With r2SCAN+rVV10, we obtain for nickel(II) telluride (NiTe) (space group P4/nmm, #129) a net moment of 0.00 μB/formula unit.

With DFT (r2SCAN), we obtain for MoBa₃OSe₄ (space group P-1, #2) a net moment of 0.00 μB/formula unit.

Calculations on CrTiCa₂O₆ (space group P4/mmm, #123) with DFT-PBEsol (remark: another spin order may be lower) yield a net moment of 1.99 μB/formula unit.

With DFT (r2SCAN), we obtain for MoPaO₅ (space group C2/c, #15) a net moment of 0.00 μB/formula unit.